Q: What does DFT (r2SCAN) give for MnN2V (P4/mmm)?
A: The net magnetic moment is 0.00 μB per formula unit.

Task: estimate the BEEF-vdW result for Mn3Sn (Fm-3m) (remark: not the ground state).
Answer: total magnetic moment per formula unit 7.26 μB

Q: What does DFT (r2SCAN) give for TiV3Mn4 (C2/m) (remark: doubtful; another spin order may be lower)?
A: The net moment is 0.76 μB/formula unit.

Q: What does r²SCAN+rVV10 give for Al2FeMn5 (P-4m2)?
A: The total spin moment per formula unit is 1.73 μB.

Q: What does DFT (r2SCAN) give for Ba8IrIn2 (C2/m)?
A: The total magnetic moment per formula unit is 2.0 μB.

Q: What does DFT (r2SCAN) give for C6LuNb5 (C2/m)?
A: The magnetic moment per formula unit is 0.00 μB.

Task: estimate the DFT (r2SCAN) result for LiAg3SeS (P-6m2).
Answer: total magnetic moment 0.00 μB per formula unit

Q: What does DFT-PBEsol give for Fe3Si (Fm-3m)?
A: The net magnetic moment is 4.79 μB per formula unit.